DFT results

* Nb4CaO8 in Cm, No. 8: r²SCAN (remark: metallic, and in good metals electrons carry most of the heat) Pugh's ratio B/G 1.80, vl 7.42 km s⁻¹, transverse sound velocity 4.19 km s⁻¹, mean acoustic wave velocity 4.66 km s⁻¹, Debye characteristic temperature 601 K, minimum lattice thermal conductivity 1.6 W/(m K)
* Na2Eu2Ti3O10 in I4/mmm: r²SCAN Pugh's ratio B/G 1.96, vl 6.44 km s⁻¹, transverse sound velocity 3.55 km s⁻¹, mean acoustic wave velocity 3.96 km s⁻¹, Debye characteristic temperature 513 K, minimum lattice thermal conductivity 1.4 W/(m K)
* Mo3Rb2As3 in P-6m2, No. 187: r2SCAN+rVV10 (remark: metallic, and in good metals electrons carry most of the heat) Pugh's ratio B/G 1.67, vl 3.72 km s⁻¹, transverse sound velocity 2.15 km s⁻¹, mean acoustic wave velocity 2.38 km s⁻¹, Debye characteristic temperature 240 K, minimum lattice thermal conductivity 0.51 W/(m K)
* SnIn2Cu2 in C2/c, No. 15: r²SCAN (remark: metallic, and in good metals electrons carry most of the heat) Pugh's ratio B/G 2.49, vl 3.71 km s⁻¹, transverse sound velocity 1.90 km s⁻¹, mean acoustic wave velocity 2.12 km s⁻¹, Debye characteristic temperature 232 K, minimum lattice thermal conductivity 0.56 W/(m K)
* NiLa6Ge2 in P-62m, No. 189: r²SCAN (remark: metallic, and in good metals electrons carry most of the heat) Pugh's ratio B/G 2.20, vl 3.51 km s⁻¹, transverse sound velocity 1.87 km s⁻¹, mean acoustic wave velocity 2.09 km s⁻¹, Debye characteristic temperature 204 K, minimum lattice thermal conductivity 0.43 W/(m K)
* Re2O13S2 in Pba2, No. 32: r2SCAN+rVV10 Pugh's ratio B/G 1.18, vl 3.26 km s⁻¹, transverse sound velocity 2.06 km s⁻¹, mean acoustic wave velocity 2.26 km s⁻¹, Debye characteristic temperature 281 K, minimum lattice thermal conductivity 0.71 W/(m K)
* AlGaCa3Ge2 in Imm2, No. 44: r²SCAN (remark: metallic, and in good metals electrons carry most of the heat) Pugh's ratio B/G 1.33, vl 5.43 km s⁻¹, transverse sound velocity 3.32 km s⁻¹, mean acoustic wave velocity 3.67 km s⁻¹, Debye characteristic temperature 377 K, minimum lattice thermal conductivity 0.80 W/(m K)
* NiBaO2 in Cmcm, No. 63: r2SCAN+U Pugh's ratio B/G 2.75, vl 4.57 km s⁻¹, transverse sound velocity 2.26 km s⁻¹, mean acoustic wave velocity 2.54 km s⁻¹, Debye characteristic temperature 302 K, minimum lattice thermal conductivity 0.81 W/(m K)
* Y2Pt6Ge in P-3m1: r²SCAN (remark: metallic, and in good metals electrons carry most of the heat) Pugh's ratio B/G 3.84, vl 4.04 km s⁻¹, transverse sound velocity 1.78 km s⁻¹, mean acoustic wave velocity 2.01 km s⁻¹, Debye characteristic temperature 228 K, minimum lattice thermal conductivity 0.62 W/(m K)
* RhPt3Si4 in Pm: r²SCAN (remark: metallic, and in good metals electrons carry most of the heat) Pugh's ratio B/G 2.22, vl 5.33 km s⁻¹, transverse sound velocity 2.82 km s⁻¹, mean acoustic wave velocity 3.16 km s⁻¹, Debye characteristic temperature 384 K, minimum lattice thermal conductivity 1.0 W/(m K)
* Zr4MoZn3 in P4/mmm: r²SCAN (remark: metallic, and in good metals electrons carry most of the heat) Pugh's ratio B/G 2.60, vl 4.94 km s⁻¹, transverse sound velocity 2.49 km s⁻¹, mean acoustic wave velocity 2.79 km s⁻¹, Debye characteristic temperature 314 K, minimum lattice thermal conductivity 0.79 W/(m K)
* Zr5MgP6 in C2/m, No. 12: r²SCAN (remark: metallic, and in good metals electrons carry most of the heat) Pugh's ratio B/G 1.65, vl 6.82 km s⁻¹, transverse sound velocity 3.95 km s⁻¹, mean acoustic wave velocity 4.38 km s⁻¹, Debye characteristic temperature 492 K, minimum lattice thermal conductivity 1.2 W/(m K)